Computed values

r2SCAN with HSE06 band edges gives substitutional vanadium on the Ta site in M-type LuTaO4 (C2/c) (remark: further charges may be stable) a zero-phonon line for hole capture in charge state -1 of 3.42 eV, a relaxation energy E_rel (hole capture, initial charge -1) of 0.98 eV, an average phonon energy for hole capture in charge state -1 of 73 meV, a Huang–Rhys factor (lower bound) for hole capture in the -1 charge state of 13.5, a classical barrier for nonradiative hole capture in charge state -1 of 1.52 eV and a free-to-bound emission peak (radiative hole capture, initial q = -1) of 2.44 eV.
r2SCAN with HSE06 band edges predicts that Y on Zr's site in ZrO2 (Pca21) has a no-phonon line energy for electron trapping by the defect in charge state 0 of 4.76 eV, a relaxation energy for electron capture in charge state 0 of 1.07 eV, a mean energy of the phonons coupled to electron capture by a center of charge 0 of 55 meV, a lower-bound Huang-Rhys factor for capture of an electron by the defect with charge 0 of 19.5, a classical CC-diagram barrier to nonradiative electron trapping by a defect of charge 0 of 3.18 eV and a luminescence band maximum for radiative capture of an electron by the defect with charge 0 of 3.69 eV.
DD-RSH-CAM predicts that the La_Ti defect in anatase (TiO2) has a no-phonon line energy for electron trapping by the defect in charge state 0 of 2.65 eV, a relaxation energy for electron capture in charge state 0 of 1.72 eV, a mean energy of the phonons coupled to electron capture by a center of charge 0 of 53 meV, a lower-bound Huang-Rhys factor for capture of an electron by the defect with charge 0 of 32.1, a classical CC-diagram barrier to nonradiative electron trapping by a defect of charge 0 of 0.13 eV and a luminescence band maximum for radiative capture of an electron by the defect with charge 0 of 0.94 eV.
r2SCAN with HSE06 band edges predicts that the Te_Zn defect in Ca3Zn3Te2O12 garnet (remark: further charges may be stable) has a zero-phonon line for hole capture in charge state +1 of 2.96 eV, a relaxation energy E_rel (hole capture, initial charge +1) of 1.25 eV, an average phonon energy for hole capture in charge state +1 of 57 meV, a Huang–Rhys factor (lower bound) for hole capture in the +1 charge state of 21.8, a classical barrier for nonradiative hole capture in charge state +1 of 0.59 eV and a free-to-bound emission peak (radiative hole capture, initial q = +1) of 1.71 eV.